## MnFeAgAl3 in I4/mmm
PBEsol+DMFT results
electronic heat capacity coefficient γ: 82.02 mJ/(mol K²)

## WMoIr2Co4 in Amm2, -1% biaxial strain in the (001) plane
PBEsol+DMFT results
electronic heat capacity coefficient γ: 24.992 mJ/(mol K²)

## orthorhombic WVSe4 in Cmm2
PBEsol+DMFT results
electronic heat capacity coefficient γ: 9.438 mJ/(mol K²)

## rhombohedral Fe2Se3 in R-3
PBEsol+DMFT results
electronic heat capacity coefficient γ: 34.520 mJ/(mol K²)

## orthorhombic VWAsP in Pmn21, (010) face, slab thickness = 5.7 Å
PBEsol+DMFT results
electronic heat capacity coefficient γ: 9.604 mJ/(mol K²)

## tetragonal Nb2TiMo in P4/mmm, lattice parameters set to Nb2WMo values
PBEsol+DMFT results
electronic heat capacity coefficient γ: 15.036 mJ/(mol K²)

## monoclinic CoCu3In2 in Cm
PBEsol+DMFT results
electronic heat capacity coefficient γ: 21.198 mJ/(mol K²)

## rhombohedral TiNi4 in R-3m
PBEsol+DMFT results
electronic heat capacity coefficient γ: 52.85 mJ/(mol K²)

## FeSi in P21/c, +0.8% uniaxial strain along [100]
PBEsol+DMFT results
electronic heat capacity coefficient γ: 9.198 mJ/(mol K²)
experiment: FeSi (cubic, P213): Sommerfeld coefficient 5.1 mJ/(mol K²) (linear term below 0.1 K, from defect-induced carriers)

## cubic MoCo2Al in Fm-3m, (110) face, slab thickness = 4.1 Å
PBEsol+DMFT results
electronic heat capacity coefficient γ: 21.444 mJ/(mol K²)

## FeWP2 in P-6m2
PBEsol+DMFT results
electronic heat capacity coefficient γ: 7.980 mJ/(mol K²)

## orthorhombic FeAl5Cd in Ama2
PBEsol+DMFT results
electronic heat capacity coefficient γ: 5.628 mJ/(mol K²)

## TiGe2, (0001) slab, film thickness ~11 Å
PBEsol+DMFT results
electronic heat capacity coefficient γ: 4.728 mJ/(mol K²)

## tetragonal Ti2Rh in I4/mmm
PBEsol+DMFT results
electronic heat capacity coefficient γ: 3.486 mJ/(mol K²)
experiment: Ti2Rh (phase not stated): Sommerfeld coefficient 4.74 mJ/(mol K²) (low-temperature specific heat)

## WIrCo2, (010) slab, t_film ≈ 9 Å, surface ∥ parent {10-10}_hex, Rh replacing the outermost Ir
PBEsol+DMFT results
electronic heat capacity coefficient γ: 19.796 mJ/(mol K²)

## FeCo2Ge4 in C2/m
PBEsol+DMFT results
electronic heat capacity coefficient γ: 23.478 mJ/(mol K²)

## orthorhombic W6CoPtNi4 in Amm2
PBEsol+DMFT results
electronic heat capacity coefficient γ: 22.97 mJ/(mol K²)

## ZrRhAl2 in Cmcm
PBEsol+DMFT results
electronic heat capacity coefficient γ: 6.176 mJ/(mol K²)

## cubic MgTaRuIr in F-43m
PBEsol+DMFT results
electronic heat capacity coefficient γ: 0.252 mJ/(mol K²)

## monoclinic MoBr4 in C2/m, under uniaxial strain of +0.8% in the [001] direction
PBEsol+DMFT results
electronic heat capacity coefficient γ: 23.700 mJ/(mol K²)

## tetragonal Pd4Se in P-421c
PBEsol+DMFT results
electronic heat capacity coefficient γ: 5.810 mJ/(mol K²)

## monoclinic IrCo4 in C2/m, under uniaxial strain of -1.6% in the [100] direction
PBEsol+DMFT results
electronic heat capacity coefficient γ: 49.915 mJ/(mol K²)

## cubic Co3Ni in Pm-3m
PBEsol+DMFT results
electronic heat capacity coefficient γ: 83.04 mJ/(mol K²)

## trigonal V2TeSe3 in P-3m1
PBEsol+DMFT results
electronic heat capacity coefficient γ: 26.550 mJ/(mol K²)

## orthorhombic AgCu4CoSn2 in Pmm2, ε_biax = +2% in the (010) plane
PBEsol+DMFT results
electronic heat capacity coefficient γ: 30.536 mJ/(mol K²)

## Mg3RhAg2, (101) slab, about 9 Å thick, orientation given in the ordered crystal's axes, with gold in place of the outermost silver
PBEsol+DMFT results
electronic heat capacity coefficient γ: 5.916 mJ/(mol K²)

## orthorhombic TiTaB3 in Cmcm, (001) face, slab thickness = 9.2 Å
PBEsol+DMFT results
electronic heat capacity coefficient γ: 5.055 mJ/(mol K²)

## tetragonal RuPdP in P4/nmm, lattice parameters set to CoPdP values
PBEsol+DMFT results
electronic heat capacity coefficient γ: 6.171 mJ/(mol K²)

## CoBiS in Pmn21, +0.75% biaxial strain in the (010) plane
PBEsol+DMFT results
electronic heat capacity coefficient γ: 3.078 mJ/(mol K²)

## cubic IrRhIn2 in Fm-3m, (110) face, slab thickness = 4.5 Å
PBEsol+DMFT results
electronic heat capacity coefficient γ: 7.300 mJ/(mol K²)

## orthorhombic Co2N in Pnnm, shear strain of +1.8% between the [001] and [100] directions
PBEsol+DMFT results
electronic heat capacity coefficient γ: 14.085 mJ/(mol K²)

## rhombohedral NiAu in R-3m
PBEsol+DMFT results
electronic heat capacity coefficient γ: 26.86 mJ/(mol K²)